With r2SCAN+rVV10, we obtain for TaCd7Sn8Sb8As8 [P1] a total magnetic moment of 0.00 μB/formula unit. With r2SCAN, we obtain for V2SF4 [P4/nmm] a total magnetic moment of 0.00 μB/formula unit. Calculations on high-temperature Na2Ti3Cl8 with r2SCAN yield a total magnetic moment of 0.00 μB/formula unit. With r2SCAN+U, we obtain for MnNbO4 [I41md] a total magnetic moment of 4.00 μB/formula unit. Calculations on Fe2NiAl [Immm] with r2SCAN yield a total magnetic moment of 5.65 μB/formula unit. With LDA, we obtain for Sc4SeS3 [Cmmm] a total magnetic moment of 0.00 μB/formula unit. Calculations on orthorhombic BiSbSe3 [Pnma] with r2SCAN+D4 yield a total magnetic moment of 0.00 μB/formula unit. Calculations on NdTh8 [I4/mmm] with r2SCAN (remark: 4f moments left out) yield a total magnetic moment of 0.00 μB/formula unit. Calculations on Ca8Rh4B [Fd-3m] with r2SCAN yield a total magnetic moment of 0.31 μB/formula unit. With r2SCAN, we obtain for Mg3SeS2 [Immm] a total magnetic moment of 0.00 μB/formula unit. Calculations on TlLaO2 [P-3m1] with r2SCAN+rVV10 yield a total magnetic moment of 0.00 μB/formula unit. With r2SCAN, we obtain for PdCrO2 [C2/m] a total magnetic moment of 0.00 μB/formula unit. Calculations on Be3Ti7N9 [R3m] with PBE yield a total magnetic moment of 0.00 μB/formula unit. Calculations on In3Ga5O12 [Ia-3d] with r2SCAN yield a total magnetic moment of 0.00 μB/formula unit. Calculations on ScZr2Sb [P42/mmc] with PBEsol yield a total magnetic moment of 0.00 μB/formula unit. With r2SCAN, we obtain for MnCoAs [Pnma] a total magnetic moment of 4.30 μB/formula unit. Calculations on ZrMoS3Te [P3m1] with rVV10 (remark: doubtful: two programs disagree under rVV10; another spin order may be lower) yield a total magnetic moment of 0.63 μB/formula unit. Calculations on CaCo3SiGe3O12 [R-3] with LDA+U (remark: another spin order may be lower) yield a total magnetic moment of 9.0 μB/formula unit. Calculations on BaHg3Po4 [I-42m] with r2SCAN+rVV10 yield a total magnetic moment of 0.00 μB/formula unit. Calculations on LiGe2Te3 [C2/m] with r2SCAN+rVV10 yield a total magnetic moment of 0.00 μB/formula unit. Calculations on PbSc2Te4 [I41/amd] with r2SCAN+rVV10 yield a total magnetic moment of 0.00 μB/formula unit. Calculations on CaFe2Nb2O9 [Cmc21] with PBE+U yield a total magnetic moment of 0.00 μB/formula unit. Calculations on NaMg2Al2PTe4 [P21] with r2SCAN yield a total magnetic moment of 0.00 μB/formula unit. With r2SCAN, we obtain for ScZrAsTe [R3m] a total magnetic moment of 0.00 μB/formula unit. With r2SCAN, we obtain for Ce4MgN5 [I4/m] a total magnetic moment of 2.54 μB/formula unit. With r2SCANh, we obtain for Li2PtS3 [P-31m] a total magnetic moment of 0.00 μB/formula unit. With r2SCAN, we obtain for Fe12GaSi3 [R-3m] a total magnetic moment of 27.42 μB/formula unit. With r2SCAN+rVV10, we obtain for Y6TiF22 [P-1] a total magnetic moment of 0.00 μB/formula unit. Calculations on BiVTe4 [Pmn21] with PBE+D3(BJ) (remark: another spin order may be lower) yield a total magnetic moment of 1.00 μB/formula unit. Calculations on CrRuFe2P4 [Pm] with LDA (remark: another spin order may be lower) yield a total magnetic moment of 1.96 μB/formula unit. With r2SCAN, we obtain for Sm4EuNi3C [Pmmn] (remark: 4f moments left out) a total magnetic moment of 0.00 μB/formula unit. With LDA, we obtain for VFeCoGe [F-43m] a total magnetic moment of 1.93 μB/formula unit.